Within r2SCAN+SOC, Ca3IrO6 (R-3) is found to have a magnetocrystalline anisotropy K of 6.69 MJ/m³ and a MCA energy of 5.8 meV per magnetic atom.

Within r2SCAN+SOC, Zr3WFe8 (R3m) is found to have a magnetocrystalline anisotropy K of -2.87 MJ/m³, a MCA energy of -0.39 meV per magnetic atom and a spin magnetization μ₀M of 1.12 T.

Within r2SCAN+SOC, MgCrPd6 (P4/mmm) is found to have a magnetocrystalline anisotropy K of -0.22 MJ/m³ and a MCA energy of -0.16 meV per magnetic atom.

TiCoRuZn (P4mm) was studied in r2SCAN+SOC, where its magnetocrystalline anisotropy K equals -0.55 MJ/m³ and its MCA energy equals -0.18 meV per magnetic atom.